Task: estimate the r2SCAN+DMFT at 600 K with a fixed double counting, paramagnetic result for Fe<sub>5</sub>Co<sub>4</sub>Ge (R-3m) (double counting: fixed, bands: r2scan, kelvin: 600).
Answer: DMFT-calculated electronic gap of the paramagnet 0.0 eV, largest persistent on-site moment along one axis in the paramagnetic DMFT solution 2.43 μ_B and largest instantaneous local magnetic moment along one axis from DMFT 2.68 μ_B

Task: estimate the r2SCAN+U result for VOF (P2<sub>1</sub>/c).
Answer: O quadrupolar coupling constant C<sub>Q</sub> (absolute value) 0.983 MHz, position of the highest-frequency peak in the oxygen NQR spectrum 0.268 MHz, principal component of the electric field gradient at the fluorine site -6.83 ×10²¹ V/m² and electric field gradient asymmetry η at the fluorine nucleus 0.73

Q: What does r2SCAN give for HfNF (P2<sub>1</sub>/c)?
A: The RMS atomic displacement (Hf, a axis, 298 K) is 0.059 Å, the rms displacement of Hf along the b axis at 298 K is 0.058 Å, the root-mean-square displacement of hafnium along the c axis at 298 K is 0.061 Å, the RMS atomic displacement (N, a axis, 298 K) is 0.080 Å, the rms displacement of N along the b axis at 298 K is 0.062 Å and the root-mean-square displacement of nitrogen along the c axis at 298 K is 0.065 Å.

Task: estimate the HSE06 result for an antimony monovacancy in CdAl<sub>4</sub>Sb<sub>4</sub>S (R3m) (3a position with (x, y, z) = (0, 0, 0.95)) (remark: further charges may be stable).
Answer: trap level E<sub>t</sub> − E<sub>v</sub> (3+/1+) 0.11 eV, trap depth E<sub>c</sub> − E<sub>t</sub> (3+/1+) 1.24 eV, trap level E<sub>t</sub> − E<sub>v</sub> (1+/1-) 0.73 eV and trap depth E<sub>c</sub> − E<sub>t</sub> (1+/1-) 0.62 eV

Task: estimate the r2SCAN result for CuGaSeTe (I212121).
Answer: largest Ga–ligand distance in the first coordination shell 2.611 Å

Q: What does PET-OMat-S (machine-learned potential) give for Cu<sub>2</sub>TlBSe<sub>4</sub> (Ama2) (remark: without LO-TO splitting)?
A: The highest-frequency Γ mode without LO–TO splitting is 538 cm⁻¹.

Task: estimate the PBEsol result for Mg<sub>2</sub>HgZnS<sub>4</sub> (R3m).
Answer: electron effective mass m* 0.17 m_0

Q: What does r2SCAN+rVV10 give for KNaI<sub>2</sub> (R-3m)?
A: The E_above_hull is 9 meV/atom, the E<sub>coh</sub> is 2.81 eV atom⁻¹, the ρ is 3.49 g/cm3 and the spin-orbit-corrected formation energy per atom is -1.559 eV atom⁻¹.

Q: What does r2SCAN+SOC give for electron transport in Li<sub>3</sub>TaO<sub>4</sub> (P2/c)?
A: The Seebeck coefficient α for a doping density of 1e+18/cm³ at 300 K is -606 uV/K, the Seebeck coefficient α for a doping density of 1e+19/cm³ at 300 K is -410 uV/K, the Seebeck coefficient α for a doping density of 1e+20/cm³ at 300 K is -233 uV/K and the Seebeck coefficient α for a doping density of 1e+21/cm³ at 300 K is -107 uV/K.

Task: estimate the r2SCAN result for MnCoGe (P3m1).
Answer: Fermi-level density of states 0.35 per eV per atom

Q: What does r2SCAN give for Li<sub>2</sub>GaAlO<sub>4</sub> (Pmn2<sub>1</sub>)?
A: The a-axis hole effective mass is 1.2 m_0 and the hole mass parallel to the c-axis is 7.0 m_0.

Task: estimate the r2SCAN result for Gd2Ag (I4/mmm).
Answer: mean Bader charge on gadolinium atoms 0.78 e and mean Bader charge on silver atoms -1.53 e

Task: estimate the HSE06 result for Zn2Si2AsP3 (C2).
Answer: computed band gap 1.90 eV

Task: estimate the r2SCAN result for YScSi4CN6 (P63mc).
Answer: r2SCAN gap without SOC 2.72 eV

Q: What does r2SCAN+rVV10 give for amorphous Hf91Sc9 oxynitride with 7% N (remark: a learned potential made the glass; this method failed its lab check; its conductivities tend to be low)?
A: The κ<sub>AF</sub> at 600 K is 0.983 W/(m·K).

Task: estimate the MACE-MPA-0 (machine-learned potential) result for Sc<sub>2</sub>TiVO<sub>6</sub> (R3) (remark: not the ground state; without LO-TO splitting).
Answer: highest-frequency Γ mode without LO–TO splitting 618 cm⁻¹